{"formula": "CaCu2Ga", "sg": "R-3m", "xc": "r2SCAN", "interband contribution to ε2 at 3 eV": 4.4, "interband contribution to ε2 at 5 eV": 5.2}
{"formula": "YSc3O6", "sg": "P21/m", "case": "300 K", "xc": "r2SCAN", "median mean free path of heat carriers [nm]": 19, "median velocity of the phonons responsible for heat conduction [km s⁻¹]": 3.8, "median lifetime of heat-carrying phonons [ps]": 4.7}
{"formula": "Zr2Zn3Al", "sg": "Fmmm", "xc": "r2SCAN", "reflectance at 450 nm [%]": 41, "reflectance at 550 nm [%]": 47, "reflectance at 633 nm [%]": 49, "reflectance at 650 nm [%]": 49}
{"formula": "La2Si2O7", "sg": "P1", "case": "P_Si center, Wyckoff site 1a, (x, y, z) = (0.46, 0.87, 0.05), atomic chemical potentials minimizing the defect formation energy", "xc": "r²SCAN with HSE06 band edges", "energy of formation for net charge +1 with the electron chemical potential at the VBM [eV]": -3.20, "energy of formation for net charge -1 with the electron chemical potential at the VBM [eV]": 6.46}
{"formula": "ZrSe", "sg": "P4/nmm", "xc": "SOGGA11", "remark": "doubtful: it relaxed to a cell whose proportions differ from the given one's by over 8%", "V/N [Å³ per atom]": 20}
{"formula": "double perovskite Cs2KBiF6", "case": "n-type conduction", "xc": "HSE06 + SOC", "remark": "The electrons are so heavy that they may hop rather than move in bands, which the calculation assumes", "Seebeck coefficient at room temperature and a carrier concentration of 1e+18 cm⁻³ [μV K⁻¹]": -733, "Seebeck coefficient at room temperature and a carrier concentration of 1e+19 cm⁻³ [μV K⁻¹]": -535, "Seebeck coefficient at room temperature and a carrier concentration of 1e+20 cm⁻³ [μV K⁻¹]": -336, "Seebeck coefficient at room temperature and a carrier concentration of 1e+21 cm⁻³ [μV K⁻¹]": -143}
{"formula": "Fe2TiSi", "sg": "P4/mmm", "xc": "r2SCAN", "N(EF) [per eV per atom]": 0.055}
{"formula": "K3SrCe2O6", "sg": "C2/m", "xc": "r²SCAN+U", "Ce–O nearest-neighbor distance [Å]": 2.35, "Sr–O nearest-neighbor distance [Å]": 2.54, "K–O nearest-neighbor distance [Å]": 2.73}
{"formula": "CaGe(BO3)2", "sg": "R-3c", "xc": "HSE06", "calculated bandgap [eV]": 6.7}
{"formula": "TaIr2Cu", "sg": "P4/mmm", "xc": "r2SCAN", "V/N [Å³ per atom]": 14}
{"formula": "(210) CdZn7Se8 surface", "sg": "F-43m", "case": "outermost layer 2 Se (out of 3 Se), subsurface 4 Zn, from the bulk band edges", "xc": "r2SCAN", "CBM depth below vacuum [eV]": 4.8}
{"formula": "Rb2KSbBr6", "sg": "P21/c", "xc": "r²SCAN+rVV10", "electron occupation of the 5p subshell per antimony atom": 2.1, "electron occupation of the 4p subshell per bromine atom": 5.6, "band center ε_4p − E_VBM of occupied Br states [eV]": -1.62}
{"formula": "monolayer PbI2 on Ca2N", "xc": "r²SCAN+rVV10", "remark": "the sheet didn't stay whole", "unrelaxed work of separation W_sep [J m-2]": 3.066, "vertical separation dz at the interface [Å]": 2.476, "work function Φ of the contact [eV]": 3.589, "change in E_vac after adding the 2D layer [eV]": 1.466}
{"formula": "NbW3S7Se", "sg": "Cm", "case": "neutral S vacancy (site 6 of 7), 24-atom cell", "xc": "r²SCAN+D3(BJ)-ATM", "DOS near EF (about ±0.4 eV) [states/eV per atom]": 0.163}
{"formula": "Ca4Cu3In", "sg": "Pmm2", "xc": "r2SCAN", "electron occupation of the 3d subshell per copper atom": 9.9, "Cu 3d-band center vs. EF (occupied states) [eV]": -2.94, "electron occupation of the 5s subshell per indium atom": 1.6, "In 5s-band center vs. EF (occupied states) [eV]": -5.46, "electron occupation of the 5p subshell per indium atom": 3.2, "In 5p-band center vs. EF (occupied states) [eV]": -1.72}
{"formula": "Sr4Bi2O", "sg": "I4/mmm", "xc": "r²SCAN + SOC", "remark": "The undoped crystal's own electrons and holes change the coefficient by 10 μV/K or more up to 10¹⁸ per cm³ at 900 K, and the second set's often at heavier doping and lower temperature too. Those values hang on the gap, and on giving electrons and holes the same relaxation time. r2SCAN usually makes a gap too narrow. HSE06 gives these bands a gap of 0.86 eV", "undoped conductivity σ along lattice vector a divided by scattering time τ at 600 K [×10¹⁸ per Ω m s]": 0.0030, "undoped conductivity σ along lattice vector a divided by scattering time τ at 900 K [×10¹⁸ per Ω m s]": 0.061, "intrinsic σ/τ along c at 600 K [×10¹⁸ per Ω m s]": 0.00081, "intrinsic σ/τ along c at 900 K [×10¹⁸ per Ω m s]": 0.018}
{"formula": "Cs4Mg3Cl10", "sg": "I4/mmm", "case": "temperature: 300", "xc": "Boltzmann equation in PET-MAD, on a structure that the potential relaxed and DFT didn't", "MLIP-BTE ⟨κ_lat⟩ at room temperature [W/m·K]": 1.10, "highest principal lattice thermal conductivity at room temperature from the Peierls–Boltzmann equation with a machine-learned force field [W/m·K]": 1.32, "lattice contribution to the thermal conductivity at room temperature, minimized over direction (Boltzmann equation, ML interatomic potential) [W/m·K]": 0.65, "ratio of κL along the most conductive direction to that along the least conductive at room temperature (Boltzmann transport, ML interatomic potential)": 2.04, "Tr(κL)/3 of the isotope-pure crystal at room temperature from the phonon Boltzmann equation with an ML interatomic potential [W/m·K]": 1.11, "average fractional linewidth Γ/ω at room temperature from the phonon BTE with an ML potential [%]": 5.55}
{"formula": "LaNbNi2Sn2", "sg": "Pmn21", "xc": "r²SCAN + SOC", "valence-band spin splitting Δv [meV]": 47, "conduction-band spin splitting [meV]": 25}
{"formula": "In0.625Al0.375As0.375P0.625/In0.8125Al0.1875P interface, strained to InP (001)", "xc": "HSE06 + SOC", "CBO (second layer relative to the first layer) [eV]": -0.0687, "VBO (first layer relative to the second layer) [eV]": 0.0995, "calculated bandgap of the first layer [eV]": 1.64, "calculated bandgap of the second layer [eV]": 1.68}
{"formula": "Na3Ba3Sb2Bi", "sg": "P-62m", "case": "applied [11-20]–[0001] shear of +1.2%", "xc": "HSE06", "conduction-band effective mass [m_e]": 0.15}
{"formula": "hexagonal Li3P (10-11)/monoclinic HfO2 (10-1)", "xc": "r²SCAN+rVV10", "work of separation W_sep [J m-2]": 1.88, "shortest interatomic distance across the interface [Å]": 1.80, "interfacial dipole [eV]": -1.09}
{"formula": "AgAlTe2", "sg": "R-3m", "xc": "r2SCAN", "bulk resistivity at room temperature [μΩ cm]": 148}
{"formula": "BaTiTe3", "sg": "P3m1", "xc": "r2SCAN", "conduction-band effective mass [m_e]": 0.78}
{"formula": "Sc2In3AlN6", "sg": "Pmm2", "case": "neutral Sc vacancy (site 2 of 2), 48-atom cell", "xc": "PBEsol", "remark": "doubtful: the moment doesn't fit the electron count, so bands are partly filled on this k-mesh", "net spin magnetic moment per cell [μB]": 0.802, "largest atomic spin magnetic moment [μB]": 0.110}